First-principles data

r2SCAN+U+rVV10 gives CsYVBr₆ (P312) a Weiss temperature of 1.4 K.

r²SCAN predicts that Ba₂PaWO₆ (Fm3̄m) has a Weiss temperature of -364 K.

r2SCAN+U gives CaMn2(P2O7)2 (P1) a Weiss temperature of 13 K.

r2SCAN+U gives RbCr(C2O4)2·2H2O (C2/m) a Weiss temperature of -0.58 K.

r²SCAN predicts that Y₂Ru₃Ge (R3̄m) has a Weiss temperature of 719 K.

r2SCAN+U gives NaMgNiAtO₆ (P312) a Weiss temperature of -4.3 K.

r²SCAN gives Al₄Cr₂O₉ (P3̄c1) a Weiss temperature of -177 K.

r²SCAN predicts that Tl₅Os₂Br₁₂ (P1̄) has a Weiss temperature of 10 K.

r²SCAN predicts that V₇Sn (I4/mmm) has a Weiss temperature of -410 K.

r2SCAN+U predicts that CaMoF₅ (C2/c) has a Weiss temperature of -0.084 K.

r2SCAN+U+rVV10 gives Cd₃MnCl₈ (R3̄m) a Weiss temperature of -4.4 K.

r²SCAN gives Sr2LuOsO6 (P21/c) a Weiss temperature of -291 K.

r2SCAN+U+rVV10 predicts that Co₃(PO₄)₂·8H₂O (C2/m) has a Weiss temperature of -2.7 K.

r²SCAN gives Ca₂BiFeO₆ (C2/m) a Weiss temperature of -366 K.

r²SCAN gives Ba₂GdSbO₆ (R3̄) a Weiss temperature of -1.4 K.

r2SCAN+U predicts that Mn(VO)₂(PO₄)₂·4H₂O (I4/m) has a Weiss temperature of 71 K.

r²SCAN gives CoInTiSe₃ (P2₁/m) a Weiss temperature of -235 K.

r²SCAN gives Sr₂AlRuO₆ (R3̄m) a Weiss temperature of -511 K.

r²SCAN gives NaBi₂OsO₆ (R3) a Weiss temperature of -303 K.

r²SCAN gives FeNi₂Al₄ (R3̄m) (remark: With all its spins parallel, the crystal lies 59 meV per spin above this order in r2SCAN, which is far more than in the model. So its spins don't follow the model, and none of these values can be relied on) a Weiss temperature of -197 K.